Calculated properties

| Formula | Space group | Case | Functional | Remark | Result |
|---|---|---|---|---|---|
| Fr3CaMn2F9 | P-3m1, trigonal | - | r²SCAN+SOC | - | MCA constant -0.023 MJ/m³; magnetic anisotropy energy (MAE) -0.019 meV per magnetic atom |
| TeSbCl | P3m1, trigonal | - | PBEsol+D3 | doubtful: it relaxed to a cell whose proportions differ from the given one's by over 8% | formation energy -0.61 eV/atom |
| BaNi6P2 | P4/mmm, tetragonal | - | r²SCAN | - | unscreened intraband plasma energy 3.17 eV; minimum unscreened ħω_p over polarizations 2.15 eV; lowest plasmon energy 12.74 eV; Q_LSP (−ε′/ε″) at 633 nm 0.35; solar energy absorption of an opaque layer 40 %; luminous transmittance T_lum for a 10 nm thin film 34 % |
| La2Sn2S3OCl2 | Pm | - | PBEsol | without LO-TO splitting | ω_max(Γ) 431 1/cm |
| Ba2ZrSe4 | I4/mmm, tetragonal | - | r²SCAN+rVV10 | - | Pugh ratio (K/G) 2.05; longitudinal speed of sound 4.12 km s⁻¹; transverse acoustic velocity 2.24 km s⁻¹; vm 2.50 km s⁻¹; Debye temperature (ΘD) 236 K; minimal lattice thermal conductivity (k_min) 0.48 W/(m·K) |
| Na2GeTeO6 | P-31c, trigonal | - | r²SCAN | - | abs(CQ) for O 6.60 MHz; highest-frequency O NQR line 1.82 MHz |
| VPdCu | P4/nmm, tetragonal | - | r²SCAN | - | interband contribution to ε2 at 3 eV 17; interband contribution to ε2 at 5 eV 7.2 |
| yttrium tetraboride | P4/mbm, tetragonal | - | r²SCAN | - | ρλ along the worst axis 40.2 ×10⁻¹⁶ Ω m² |
| RbGeIO6 | P312, trigonal | p-type conduction | r²SCAN+SOC | The holes are so heavy that they may hop rather than move in bands, which the calculation assumes | S (600 K, doping 1e+18 cm⁻³) 896 μV/K; S (600 K, doping 1e+19 cm⁻³) 697 μV/K; S (600 K, doping 1e+20 cm⁻³) 499 μV/K; S (600 K, doping 1e+21 cm⁻³) 299 μV/K |
| K4RaH6 | Cmcm | - | r²SCAN shifted to the HSE06 gap | - | RI at 589 nm (along a) 1.74; refractive index at 589 nm for light polarized along b 1.71; index of refraction for c-polarized light (589 nm) 1.70 |
| RbAgTe | P63/mmc | - | r²SCAN+rVV10 | - | calculated direct band gap with SOC 0.77 eV |
| silicon diselenide | I-42d, tetragonal | constrained to the SiS2 lattice | GW (G0W0 from HSE06) | - | calculated lowest direct band-gap energy E_dir 2.772 eV |
| ZnMnIrO6 | P-31c, trigonal | - | r²SCAN+U | - | V/N 10.4 Å^3/atom |
| Ag2ZnIn2S5 | Cm | - | r²SCAN | - | phonon contribution to the Helmholtz free energy (T = 50 K) 32 meV atom⁻¹; phonon contribution to the Helmholtz free energy (T = 100 K) 26 meV atom⁻¹; phonon contribution to the Helmholtz free energy (T = 200 K) 4 meV atom⁻¹; phonon contribution to the Helmholtz free energy (T = 298 K) -29 meV atom⁻¹; phonon contribution to the Helmholtz free energy (T = 600 K) -171 meV atom⁻¹; phonon contribution to the Helmholtz free energy (T = 1000 K) -419 meV atom⁻¹ |
| KAgP2O6 | P2_1/c, monoclinic | - | r²SCAN+SOC | - | r2SCAN-calculated gap including spin-orbit effects 3.35 eV |
| Ni2RuAl3 | P4/mmm | - | r²SCAN | - | ε′(633 nm) -1.7; Im(ε) at 633 nm 13 |
| amorphous Zr0.8Mg0.2O1.8 on 4H-SiC | - | - | r²SCAN | a learned potential made the glass | dielectric film density 4.892 g cm⁻³; gate dielectric optical permittivity ε_opt 4.173 |
| MgCu2Ga4 | C2/m, monoclinic | - | r²SCAN | - | interband contribution to ε2 at 3 eV 13; interband contribution to ε2 at 5 eV 5.0 |
| Ta2NbW3Mo6 | Immm, orthorhombic | - | r²SCAN | - | mean Bader basin volume V_Bader of Ta 14.7 Å³; mean Bader basin volume V_Bader of Nb 14.0 Å³; mean Bader basin volume V_Bader of W 17.6 Å³; mean Bader basin volume V_Bader of Mo 16.3 Å³ |
| NaNi2NpO6 | R3 | - | HSE06 | - | calculated energy gap 2.45 eV |
| Zr2CoNi | P2_1/m, monoclinic | under biaxial strain of +1% in the (001) plane | PBEsol | - | lowest q = 0 optical phonon frequency ν_opt (minus sign if imaginary) 91.35 1/cm |
| Ca3Au4In2Ga2 | P-3m1, trigonal | - | r²SCAN | - | interband contribution to ε2 at 3 eV 11; interband contribution to ε2 at 5 eV 5.7 |
| ScSbTe3 | Pnma, orthorhombic | europium atom occupying an antimony lattice site | r²SCAN+rVV10 with HSE06 band edges | further charges may be stable | number of unpaired electrons (q = 0) 6; number of unpaired electrons (q = -1) 7 |
| Bi6GeSe10 | R-3m | - | r²SCAN+SOC | The undoped crystal's own electrons and holes change the coefficient by 10 μV/K or more up to 10¹⁸ per cm³ at 300 K, up to 10¹⁹ at 600 K and up to 10²⁰ at 900 K, and the second set's often at heavier doping and lower temperature too. Those values, of which some even have their sign reversed, hang on the gap, and on giving electrons and holes the same relaxation time. r2SCAN usually makes a gap too narrow. HSE06 gives these bands a gap of 0.18 eV | intrinsic carrier conc. (T = 300 K) 3.3e+17 cm⁻³; intrinsic carrier conc. (T = 600 K) 4.2e+18 cm⁻³; intrinsic carrier conc. (T = 900 K) 1.8e+19 cm⁻³ |
| CoCu2Al4 | C2/m, monoclinic | (100) slab, 12.5 Å thick film | HSE06 | - | electronic density of states near the Fermi level (within about 0.2 eV) 0.339 states/eV per atom |
| CsCl-type CoSi | Pm-3m | - | r²SCAN | - | maximum atomic magnetic moment μ_max 0.97 Bohr magnetons; saturation magnetization 0.51 T; absolute value of the spin polarization at EF 41 %; min(E_non-FM) − EFM 61 meV per magnetic atom |
| SrNb5O13 | Pbcm, orthorhombic | - | r²SCAN | - | mean Bader basin volume V_Bader of Sr 18.9 Å³; mean Bader basin volume V_Bader of Nb 9.3 Å³; mean Bader basin volume V_Bader of O 14.0 Å³ |
| Ni2InSbO6 | R3 | - | r²SCAN+U | - | phonon contribution to the Helmholtz free energy (T = 50 K) 67 meV atom⁻¹; phonon contribution to the Helmholtz free energy (T = 100 K) 66 meV atom⁻¹; phonon contribution to the Helmholtz free energy (T = 200 K) 59 meV atom⁻¹; phonon contribution to the Helmholtz free energy (T = 298 K) 44 meV atom⁻¹; phonon contribution to the Helmholtz free energy (T = 600 K) -38 meV atom⁻¹; phonon contribution to the Helmholtz free energy (T = 1000 K) -202 meV atom⁻¹ |
| SrZn3Ga | I4mm, tetragonal | under biaxial strain of +0.75% in the (110) plane | WC | - | electronic density of states near the Fermi level (within about 0.2 eV) 0.434 states/eV per atom; E(ε) − E(0) 0.894 meV atom⁻¹; ⟨σ∥⟩ (tension positive) 0.854 GPa |
| Hg3(HF)2(OH)3F3 | P2_1, monoclinic | - | r²SCAN+rVV10 | - | net magnetic moment μ 0.00 μB per atom |
| SnGe2I6 | C2/m, monoclinic | - | r²SCAN+rVV10 | - | Sn 5s PDOS per atom integrated over occupied states 2.0; occupied Sn 5s band center relative to the valence band maximum -5.43 eV; Sn 5p PDOS per atom integrated over occupied states 1.7; Ge 4s PDOS per atom integrated over occupied states 2.0; occupied Ge 4s band center relative to the valence band maximum -6.85 eV; Ge 4p PDOS per atom integrated over occupied states 1.9 |
| amorphous Al0.48Li0.35Si0.17O1.235 | - | - | r²SCAN+rVV10 | a learned potential made the glass | gravimetric density 2.602 g cm⁻³; elastic modulus 100.288 GPa; mean cation coordination number 4.047; average bond length 1.827 Å; formation energy relative to the pure elements -2.964 eV/atom |